Within DFT-r2SCAN, AcOBr [P4/nmm] (at 300 K) is found to have a phonon thermal conductivity (κph) of 5.0 W/mK, a phonon thermal conductivity of the isotopically pure crystal of 5.0 W/mK, a κL at 100 nm grain size of 3.9 W/mK, a lattice contribution to the thermal diffusivity of 3.1 mm²/s, an isochoric volumetric heat capacity of 1.61 MJ/(m³ K) and an anharmonic linewidth/frequency (heat-capacity-weighted, %) of 1.2.

The (0 0 1) surface of tetragonal TiMnSb [P4/nmm, no. 129] (12.1 Å thin film) was studied in DFT-r2SCAN, where its calculated energy gap equals 0.0 eV.

Within DFT-r2SCAN, Sm3Ni2B2N3 [I4/mmm] is found to have a formation energy per atom of -1.3 eV/atom.

Within r²SCAN+rVV10, PaN(100) (Fm-3m) on FeAl6(111) (Cmcm) is found to have an interfacial work of separation of 2.38 J/m2, a d_min (film–substrate) of 2.00 Å and a junction contact potential of -1.63 eV.